We ran r2SCAN on the V-Mn-Co-Ga compound V2MnCo3Ga2 in Pn-3m and found that its volume is 11.9 Å3/atom.

When X2-Sc2SiO5 in C2/c is calculated with HSE06, the computed smallest direct band-gap energy E_g,dir is 6.43 eV and the computed band-gap energy (incl. SOC) is 6.43 eV.

We ran r²SCAN+rVV10 on KAl2GeAs in Pnma and found that its net spin moment is 0.00 μB per atom.

When calcium lanthanum vanadium oxide (CaLaV2O6) in Pm is calculated with r²SCAN+U shifted to the HSE06 gap, the long-wavelength refractive index is 2.63, the electronic contribution to the dielectric constant is 6.89, the long-wavelength refractive-index anisotropy is 0.663, the optical anisotropy Δn (589 nm) is 1.031 and the optical absorption edge at 1 μm⁻¹ (direct transitions only) is 1.77 eV.

When the Co-Ti-In compound Co2TiIn in P6_3/mmc is calculated with r2SCAN, the largest local moment is 1.42 μ_B, the saturation magnetic polarisation J_s is 0.00 T, the absolute value of the spin polarization at E_F is 0.00 % and the energy gain of the FM state over the most stable alternative spin configuration is -27 meV per magnetic atom.

When CsC2AsH6Se2 in C2/c is calculated with r2SCAN (remark: elastically unstable), the single-crystal elastic constant C46 is -3.6 GPa.

When pyroxene CaCoGe2O6 is calculated with r²SCAN+U and HSE06, the highest polar longitudinal optical phonon frequency is 872 1/cm.

We ran r²SCAN + spin-orbit coupling on C18H10N2O in P-1 and found that its spin-orbit-induced spin splitting in the valence band is 0.00 meV, its k-linear spin-splitting coefficient of the valence band is 0.00 eV Å, its conduction band spin-splitting energy is 0.00 meV and its linear spin-splitting coefficient of the conduction band is 0.00 eV Å.

We ran r2SCAN on CuPSe in Pnma and found that its absorption cross section per unit volume of a small sphere in water from 400 to 700 nm is 9.8 μm²/μm³ and its absorption cross section per unit volume of a small sphere in water from 700 to 1350 nm is 5.5 μm²/μm³.

When the (100) surface of bismuth manganese oxide (BiMn7O12) in Im-3 (BiMn3O4 termination above 2 O) is calculated with r2SCAN, the electron work function is 3.04 eV.

We ran r2SCAN on niobium boride (NbB2) in I4_1/amd and found that its hyperbolic window width is 0.00 eV and its mean imaginary part of the interband dielectric function from 800 to 2500 nm is 47.

We ran r2SCAN on Sc5AsSe4 in Immm and found that its volume is 20.4 Å3/atom.

When Ag3AsO4 in C2/c is calculated with r²SCAN + spin-orbit coupling (remark: The undoped crystal's own electrons and holes change the coefficient by 10 μV/K or more up to 10¹⁹ per cm³ at 600 K and up to 10²⁰ at 900 K, and the second set's often at heavier doping and lower temperature too. Those values, of which some even have their sign reversed, hang on the gap, and on giving electrons and holes the same relaxation time. r2SCAN usually makes a gap too narrow. HSE06 gives these bands a gap of 1.28 eV), the thermoelectric power of the undoped crystal along its least conducting principal axis at 600 K is -226 μV K⁻¹ and the thermoelectric power of the undoped crystal along its least conducting principal axis at 900 K is -200 μV K⁻¹.

When C11H12N4O3S in P-1 is calculated with r²SCAN+rVV10, the 2p-projected electron count per C site in the occupied bands is 2.5, the centroid of the occupied C 2p PDOS (E_VBM = 0) is -5.86 eV, the 1s-projected electron count per H site in the occupied bands is 0.6, the centroid of the occupied H 1s PDOS (E_VBM = 0) is -6.84 eV, the 2p-projected electron count per O site in the occupied bands is 4.8 and the centroid of the occupied O 2p PDOS (E_VBM = 0) is -4.09 eV.

We ran r2SCAN on Ti2Mo in C2/m and found that its L* is 78, its CIE a* is 2, its colour coordinate b* is 0.00 and its chroma C* is 2.

We ran r2SCAN on gadolinium bismuth oxide (GdBiO3) in R-3 (temperature: 300 K) and found that its phonon thermal conductivity is 3.2 W/mK, its κ_L (isotopically pure) is 3.2 W/mK, its lattice thermal conductivity including grain-boundary scattering (100 nm grains) is 2.4 W/mK, its lattice thermal diffusivity is 1.4 mm²/s, its isochoric heat capacity Cv is 2.24 MJ/(m³ K) and its heat-capacity-weighted anharmonic linewidth-to-frequency ratio in percent is 4.5.

When the (111) surface of Li-Ca-Zn-Al compound LiCaZn3Al4 in P4/mmm is calculated with PBEsol, the electron work function is 3.72 eV.

When Ce3Si2S8I in C2/c is calculated with r2SCAN, the VB1–VB2 splitting in the spin channel of the VBM is 0.00 eV and the depth of the opposite-spin valence-band top below the VBM is 0.02 eV.

As measured, Co0.4Ni0.6 (alloy, Fm-3m) has a magnetic anisotropy constant of -0.0074 MJ/m³ (293 K, K1; composition in %). As measured, Ni0.6Co0.4 (alloy, fcc, Fm-3m) has a saturation magnetisation of 1.16 T. We ran r²SCAN + spin-orbit coupling on the Co-Ni compound Co2Ni3 in C2/m and found that its magneto-crystalline anisotropy energy density K_MCA is 0.87 MJ/m³, its magnetocrystalline anisotropy energy is 0.058 meV per magnetic atom, its μ₀H_K is 1.7 T, its magnetic hardness parameter is 0.82, its upper bound on (BH)_max is 320 kJ/m³ and its spin part of the magnetisation is 1.27 T.

When the Zr-Ag-Al compound Zr2AgAl3 in R-3m is calculated with r2SCAN, the net spin moment is 0.25 μB per atom.

When mercury bismuth iodide (Hg3Bi2I2) in P-1 is calculated with r²SCAN+D3(BJ), the lowest zone-centre optic mode frequency (negative when imaginary) is 13.25 1/cm.

When non-crystalline Si–Hf–Al–O (12.9 at.% Si, 12.6 at.% Hf, 9.4 at.% Al and 65.1 at.% O) is calculated with r2SCAN (remark: a learned potential made the glass), the DC dielectric constant is 9.183.

When scandium palladium arsenide (ScPdAs) in P6_3mc is calculated with r2SCAN, the absorption cross section per unit volume of a small sphere in water from 400 to 700 nm is 9.4 μm²/μm³ and the absorption cross section per unit volume of a small sphere in water from 700 to 1350 nm is 3.3 μm²/μm³.

When Sc4SiAsSe2 in P2/m is calculated with r2SCAN, the single-crystal elastic constant C44 is 68.3 GPa, the single-crystal elastic constant C55 is 67.5 GPa, the single-crystal elastic constant C66 is 56.7 GPa, the single-crystal elastic constant C15 is -14.5 GPa, the single-crystal elastic constant C25 is 15.1 GPa and the single-crystal elastic constant C35 is 0.2 GPa.

We ran r²SCAN+U on MnO(SO4) in C2/c and found that its density-of-states mass of conduction electrons is 16 m0, its 300 K effective density of conduction-band states N_C is 1.6e+21 cm⁻³, its energy offset of the next same-spin conduction band is 0.00 eV, its hole mass is 2.1 m0, its hole density-of-states effective mass is 10 m0 and its effective valence band density of states (300 K) is 8.2e+20 cm⁻³.

We ran r²SCAN+rVV10 on C14H10MnN6O4 in Cc and found that its m_e* at 2° from a is 7.3 m0, its b-axis electron effective mass is 8.6 m0 and its electron effective mass at 2° from the normal to the ab plane is 25 m0.

When the Sr-In compound SrIn3 in Pmmn is calculated with r2SCAN, the 5s-projected electron count per In site in the occupied bands is 1.3, the occupied In 5s band center relative to the Fermi level is -5.23 eV, the 5p-projected electron count per In site in the occupied bands is 2.2 and the occupied In 5p band center relative to the Fermi level is -2.80 eV.

When InVO(PO4) in P-1 is calculated with r²SCAN+U, the VB1–VB2 splitting in the spin channel of the VBM is 0.00 eV.

When the PtSn(10-10)/CaF2(111) interface is calculated with r²SCAN+rVV10 (remark: this method failed a lab check: work of separation), the work of interfacial separation is 0.28 J/m2.

When the Cu-Ga-Al compound Cu2GaAl in Pmmn is calculated with r2SCAN, the ΔE_f is -0.11 eV per atom.

When magnesium nickel rhodium boride (MgNi2RhB) in P4/mmm is calculated with r2SCAN, the ε″ (interband, 3 eV) is 8.3 and the ε″ (interband, 5 eV) is 5.1.

We ran OFR2 on the Mg-Ru-In compound Mg2RuIn3 in R-3m and found that its electronic DOS in a window of about ±0.4 eV centered on the Fermi energy is 0.415 states/eV per atom.